Calculated properties

Formula & Space group & Functional & V/N [Å³ per atom] \\
\hline
YScGa & P$\bar{6}$2m & r2SCAN & 23.9 \\